Computed values

We ran PBE surface energies in the Wulff construction on the AgMg (B2) phase at Mg richness 0.27 and found that its {100} facet exposure percentage is 13.5 % and its fractional area of the dominant facet family is 79.6 %.

When the YAu (B2) phase at Au richness 0.73 is calculated with PBE (five facets), the {100} facet exposure percentage is 1.45 %, the workfunction spread is 173 meV and the average surface stress τ_avg is 1.09 N/m.

When the AuCu (B2) phase at Cu richness 0 is calculated with PBE surface energies in the Wulff construction, the {100} facet exposure percentage is 2.36 % and the fractional area of the dominant facet family is 45.6 %.